Crystal; Space group; Method; Result
delafossite CuInO2; R-3m; r²SCAN shifted to the HSE06 gap; "refractive index at 589 nm (across c) 2.21; refractive index at 589 nm (along c) 2.01"
CePdGeH; P4/nmm; r2SCAN; "states at the Fermi level per eV per atom of its element (Ce 5d) 0.56; states at the Fermi level per eV per atom of its element (Ce 4f) 0.84; states at the Fermi level per eV per atom of its element (Pd 4d) 0.41; states at the Fermi level per eV per atom of its element (Ge 4s) 0.025; states at the Fermi level per eV per atom of its element (Ge 4p) 0.49; states at the Fermi level per eV per atom of its element (H 1s) 0.018"
Ba2Au6ZnGa; R-3m; r2SCAN; "states at the Fermi level per eV per atom of its element (Ba 5d) 0.56; states at the Fermi level per eV per atom of its element (Au 5d) 0.064; states at the Fermi level per eV per atom of its element (Zn 3d) 0.012; states at the Fermi level per eV per atom of its element (Ga 4s) 0.13; states at the Fermi level per eV per atom of its element (Ga 4p) 0.34"
ZnInP; R-3m; r2SCAN; band centre from the Fermi level (filled shells, P 3p) -3.71 eV